Compound	Space group	Theory	Ordinary refractive index at 589 nm	Index of refraction for c-polarized light (589 nm)
Sr2HgI4	R-3m	r2SCAN+rVV10 shifted to the HSE06 gap	1.99	2.00